Computed values

Crystal, Symmetry, System, Theory, Remark, Result
ZnAlPSe, R3m, -, DFT (PBEsol), -, bulk modulus B0 76 GPa
Ba3Sc2O5Se, P4/mmm, -, DFT (r2SCAN), -, energy above hull (E_hull) 0.0 meV atom⁻¹; crystal binding energy relative to isolated atoms 6.07 eV/atom; volumetric mass density 5.47 g/cc
wolframite InTaO₄, "P2/c, no. 13", V_{Ta}, hybrid DFT (HSE06), -, E(2−/5−) - E_VBM 2.98 eV; E_CBM - E(2−/5−) 2.32 eV
Ca₃Zn₃Al₈, "Immm, no. 71", -, DFT (r2SCAN), -, interband ε2 at 0.5 eV 55; interband ε2 at 0.75 eV 59; interband ε2 at 1 eV 46; interband ε2 at 1.25 eV 34; interband ε2 at 1.5 eV 29; interband ε2 at 2 eV 31
BaMo₄O₈(PO₄)₂, "I-42m, no. 121", Oᵢ, hybrid DFT (HSE06), further charges may be stable, E(0/−) - E_VBM 1.68 eV; E_CBM - E(0/−) 1.53 eV; E(−/2−) - E_VBM 3.14 eV; E_CBM - E(−/2−) 0.07 eV
CrSb3(PO4)6, R3, -, r2SCAN+U, -, elastic stiffness C11 139 GPa; elastic stiffness C12 19.9 GPa; elastic stiffness C13 54.2 GPa; elastic stiffness C33 119 GPa; elastic stiffness C44 60.3 GPa; elastic stiffness C14 -9.6 GPa
HfS₂, "P6₃/mmc, no. 194", -, r2SCAN+rVV10, -, me* (DOS) 1.5 mₑ; effective density of states for electrons at room temperature 4.7e+19 per cm³; energy distance from the lowest conduction band to the next 0.22 eV; valence-band hole effective mass 0.71 mₑ; hole density-of-states effective mass 3.4 mₑ; Nv at room temperature 1.6e+20 per cm³
Cs₂LiIrBr₆, "P-3m1, no. 164", -, DFT-LDA, -, VRH shear modulus G 9.24 GPa; Young's modulus E in the Hill approximation 24.16 GPa; elastic modulus C11 45.60 GPa; elastic modulus C12 15.37 GPa; elastic modulus C13 8.43 GPa
Y₂P₄O₁₃, "C222₁, no. 20", -, DFT (r2SCAN), -, ion-clamped dielectric constant (r²SCAN) 2.64
beta-Si₃N₄, "P6₃/m, no. 176", (Si_{N}–Oᵢ) defect complex, hybrid DFT (HSE06), Si_N–O_i(+3) can rearrange into a lower defect; the host may rearrange around Si_N–O_i(+3); Si_N–O_i can rearrange into a lower defect, binding energy of the complex (positive if bound) for (Si_{N}–Oᵢ)³⁺ from Si_{N}²⁺ + Oᵢ⁺ 4.65 eV
IrO₂(100) on top of PoO₂(110), -, -, r2SCAN+rVV10, this method failed a lab check: work of separation, W_sep 1.75 J/m^2
CaCd₂ZnSe₄, "R3m, no. 160", at 1 GPa, DFT (r2SCAN), -, lowest zone-center optical phonon frequency (negative if imaginary) 12.98 1/cm
Lu₃TeSe₂H₃, "R32, no. 155", -, PET-OMAD-S (machine-learned potential), -, volume per atom 16 A^3/atom
CaBi₃O₆, "R-3, no. 148", -, DFT (r2SCAN), -, interband ε2 at 0.5 eV 0.67; interband ε2 at 0.75 eV 0.87; interband ε2 at 1 eV 1.3; interband ε2 at 1.25 eV 1.6; interband ε2 at 1.5 eV 0.68; interband ε2 at 2 eV 1.1
ScPt4Al3, R-3m, -, DFT (r2SCAN), -, ΔEf -1.1 eV/atom
Ba₂FeIr₄Ge₃, "P-4m2, no. 115", -, DFT-LDA, -, computed energy band gap 0.0 eV
MgCuAgAu, "F-43m, no. 216", -, DFT (r2SCAN), "metallic, and in good metals electrons carry most of the heat", "bulk/shear modulus ratio 4.73; speed of longitudinal sound waves 3.68 km s⁻¹; transverse speed of sound 1.49 km s⁻¹; Debye velocity 1.69 km s⁻¹; θD 200 K; κL,min 0.59 W m-1 K-1"
CrB(021) deposited on hexagonal MoS₂(0001), -, -, r2SCAN+rVV10 with HSE06 band edges, this method failed a lab check: a barrier's change between two metals on one substrate, Schottky barrier height for electrons 0.712 eV; Schottky barrier height for holes 0.734 eV
Hf3Si3N8, C2, -, DFT (r2SCAN), -, lattice constant a 9.278 Å; unit-cell edge length b 7.335 Å; c lattice constant 6.596 Å; volumetric mass density 7.485 g/cc; ⟨dNN⟩ 1.793 Å; conventional unit cell angle β 133.7 degrees
PdSn₂, "I4₁/acd, no. 142", -, DFT (r2SCAN), -, color coordinate L* 85; CIELAB a* -3; b* value -1; CIELAB chroma C* 3
SbI, "C2/m, no. 12", -, optB86b-vdW, -, magnetic moment per atom 0.0 μ_B/atom
CsCdP, "P4/nmm, no. 129", -, DFT (r2SCAN), -, lowest zone-center optical phonon frequency (negative if imaginary) 57.39 1/cm
CaLi₄P₂, "R-3m, no. 166", -, r2SCAN+SOC, -, volume per atom 17 A^3/atom
α-MnMoO₄, -, -, HSEsol, in its own antiferromagnetic order, magnetic moment per atom 0.0 μ_B/atom